Formula	Symmetry	Method	Remark	Result
CuMnAs	P4/nmm, tetragonal	DFT-PBEsol	not the ground state	unit cell volume 81.25 Å³; number of formula units Z 2; volume per atom 13.54 Å³
Ga5Al2SbAs6	R3m, rhombohedral	DFT-HSE06	-	volume of the unit cell (hexagonal axes, 42 atoms) 997.1 Å³
TaCo3	P6_3/mmc, hexagonal	DFT-r2SCAN	-	conventional cell volume 94.72 Å³; number of atoms in the cell 8
Pb5SnS5Se	Pm, monoclinic	DFT-r2SCAN	-	cell volume V 323.6 Å³; number of atoms in the cell 12
MnPd	R-3m	PET-OMat-S (machine-learned potential)	not the ground state	unit cell volume (hexagonal axes, Z = 3) 90.88 Å³
CsCl-type RhAl	-	TPSS	-	cell volume (2 atoms) 26.68 Å³
MgBe3TeSe3	P63mc	r2SCAN+rVV10	-	unit cell volume (Z = 2) 329.1 Å³
SrCoTi2O6	R3, rhombohedral	r2SCAN+U	-	conventional cell volume (hexagonal axes, 30 atoms) 339.0 Å³
Ir4P4Te3S	R3, rhombohedral	DFT-PBEsol	-	cell volume V (hexagonal axes) 629.0 Å³; number of formula units Z 3
PrNi9In2	P4/mbm	DFT-r2SCAN	-	unit cell volume (Z = 2) 328.3 Å³
Hf8N7	P-3m1, trigonal	DFT-r2SCAN	-	unit cell volume 185.9 Å³; number of atoms in the cell 15
W3Au5	Im-3m, cubic	DFT-r2SCAN	-	unit cell volume 269.2 Å³; number of formula units Z 2
Hf2ZrGeO8	Pm, monoclinic	DFT-PBEsol	-	cell volume (Z = 1) 133.8 Å³
orthorhombic SiP2	Pbam	r2SCAN+rVV10	-	unit cell volume 495.8 Å³; number of formula units Z 8
Ge3SiO8	Cmmm, orthorhombic	PET-OMAD-S (machine-learned potential)	-	volume of the unit cell 216.2 Å³; number of formula units Z 2; volume per atom 9.009 Å³
MgTiCuIn	P4mm, tetragonal	DFT-r2SCAN	-	unit cell volume 70.15 Å³; number of atoms in the cell 4